Calculated properties

According to r2SCAN with spin–orbit coupling, holes in SrIn2Se2S2 [#66] has a Seebeck coefficient (1e+18 cm⁻³ doping, 900 K) of 733 μV/K, a Seebeck coefficient (1e+19 cm⁻³ doping, 900 K) of 535 μV/K, a Seebeck coefficient (1e+20 cm⁻³ doping, 900 K) of 338 μV/K and a Seebeck coefficient (1e+21 cm⁻³ doping, 900 K) of 151 μV/K. According to r2SCAN with spin–orbit coupling, holes in BaSbO2Cl [#63] has a Seebeck coefficient (1e+18 cm⁻³ doping, 900 K) of 770 μV/K, a Seebeck coefficient (1e+19 cm⁻³ doping, 900 K) of 572 μV/K, a Seebeck coefficient (1e+20 cm⁻³ doping, 900 K) of 373 μV/K and a Seebeck coefficient (1e+21 cm⁻³ doping, 900 K) of 176 μV/K.